Q: What does r2SCAN meta-GGA give for monoclinic Ru2RhPt6 in C2/m?
A: The elastic constant (C46) is 16.4 GPa.

Q: What does r2SCAN+rVV10 give for triclinic C12H19N5O2 in P-1?
A: The elastic constant (C45) is -0.4 GPa, the elastic constant (C46) is 5.5 GPa and the elastic constant (C56) is -1.2 GPa.

Q: What does r2SCAN meta-GGA give for orthorhombic Sr2Mn2O4Se in Pnma?
A: The elastic constant (C44) is 20.5 GPa, the elastic constant (C55) is 44.5 GPa and the elastic constant (C66) is 28.8 GPa.

Task: estimate the r2SCAN meta-GGA result for orthorhombic ScNiRuAl in Pmmm.
Answer: elastic constant (C11) 265 GPa, elastic constant (C12) 117 GPa, elastic constant (C13) 107 GPa, elastic constant (C22) 274 GPa, elastic constant (C23) 109 GPa and elastic constant (C33) 271 GPa

Q: What does r2SCAN+U give for V2(PO4)3 in P-1?
A: The elastic constant (C24) is 7.7 GPa, the elastic constant (C25) is 8.5 GPa, the elastic constant (C26) is -4.9 GPa, the elastic constant (C34) is -1.3 GPa, the elastic constant (C35) is 6.8 GPa and the elastic constant (C36) is -3.5 GPa.

Task: estimate the r2SCAN meta-GGA result for BaAgB3S6 in Cc.
Answer: elastic constant (C11) 64.5 GPa, elastic constant (C12) 29.4 GPa, elastic constant (C13) 19.7 GPa, elastic constant (C22) 68.6 GPa, elastic constant (C23) 17.3 GPa and elastic constant (C33) 21.2 GPa

Q: What does r2SCAN meta-GGA give for tetragonal La2NiRuB2N2 in P-4m2?
A: The elastic constant (C11) is 243 GPa, the elastic constant (C12) is 142 GPa, the elastic constant (C13) is 128 GPa, the elastic constant (C33) is 273 GPa, the elastic constant (C44) is 69.8 GPa and the elastic constant (C66) is 114 GPa.

Task: estimate the r2SCAN meta-GGA result for tetragonal Mn2Fe2Ni2GaAl in P-4m2.
Answer: elastic constant (C11) 291 GPa, elastic constant (C12) 39.9 GPa, elastic constant (C13) 127 GPa, elastic constant (C33) 203 GPa, elastic constant (C44) 126 GPa and elastic constant (C66) 46.0 GPa

Task: estimate the r2SCAN meta-GGA result for monoclinic Sr2NiIn2 in C2/m.
Answer: elastic constant (C11) 51.8 GPa, elastic constant (C12) 28.3 GPa, elastic constant (C13) 23.4 GPa, elastic constant (C22) 52.6 GPa, elastic constant (C23) 34.1 GPa and elastic constant (C33) 74.2 GPa

Q: What does r2SCAN meta-GGA give for double perovskite Ca3OsO6?
A: The elastic constant (C46) is -3.7 GPa.

Q: What does r2SCAN meta-GGA give for tetragonal Cu4Zn8Sn in I4/mmm?
A: The elastic constant (C11) is 158 GPa, the elastic constant (C12) is 64.1 GPa, the elastic constant (C13) is 83.6 GPa, the elastic constant (C33) is 135 GPa, the elastic constant (C44) is 3.7 GPa and the elastic constant (C66) is 1.7 GPa.

Q: What does r2SCAN meta-GGA give for V2Al5 in P4/mbm?
A: The elastic constant (C11) is 214 GPa, the elastic constant (C12) is 66.4 GPa, the elastic constant (C13) is 29.6 GPa, the elastic constant (C33) is 253 GPa, the elastic constant (C44) is 74.8 GPa and the elastic constant (C66) is 77.7 GPa.